First-principles data

compound, space group, case, method, remark, result
chalcopyrite InGaP₂, -, hydrogen interstitial (Hᵢ), DD-RSH-CAM, -, ε(1+/1−) − E_v 1.39 eV; E_c − ε(1+/1−) 0.64 eV
a-Hf₀.₆₆Ta₀.₂₁Si₀.₁₃O₂.₁₀₅, -, -, DFT-r2SCAN, a learned potential made the glass, DC dielectric constant 15.944
Cd2 S1 Se1, P3m1, -, HSE06 + SOC, -, n_i at 900 K 9.5e+14 cm^-3
Ca1 Sb6 Y5, C2/m, -, r²SCAN+rVV10, -, density of states at the Fermi energy including spin-orbit interaction 0.22 per eV per atom
Au2 Bi1 Sb1, R3̄m, -, r²SCAN+rVV10, "metallic, and in good metals electrons carry most of the heat", "B/G 4.57; longitudinal wave velocity 3.09 km/s; sound velocity v_T (shear mode) 1.27 km/s; Debye velocity 1.44 km/s; Debye temp. 149 K; κ_L,min 0.38 W/m-K"
C1 Ru1 Zr1, P6̄2m, -, DFT-r2SCAN, -, lightness in the CIE L*a*b* color space 77; a* value -3; CIE 1976 b* coordinate 1; metric chroma C*_ab 3
Rb2PBr5, I4mm, -, BLYP+D3(BJ), -, incompressibility 17 GPa
In3 N6 Sc2 Y1, C2/m, -, DFT (LDA), doubtful, conduction-band effective mass 0.62 m0
S1 Te4 Zn5, Imm2, sulfur monovacancy (V_S), r²SCAN+rVV10 with HSE06 band edges, -, ZPL energy for hole capture by the +1 charge state 1.02 eV; Franck-Condon shift d_FC for capture of a hole by a center of charge +1 1.10 eV; average phonon energy ⟨ħω⟩ for hole trapping at a defect of charge +1 10 meV; lower-bound Huang-Rhys factor for capture of a hole by the defect with charge +1 112.1; classical barrier ΔE_b for non-radiative hole capture in the +1 charge state 0.00 eV
Fe2 Y1 Zn1, R3m, -, DFT-PBEsol, without LO-TO splitting, highest optical phonon frequency at Γ 319 cm⁻¹
Sc8CuSe3, Pm, -, DFT-r2SCAN, -, number of electrons outside the atoms per formula unit 0.23
Ca1 Cu3 Ge3 O12 Si1, R3̄, -, DFT-PBEsol, -, average volume per atom 9.2 Å³ per atom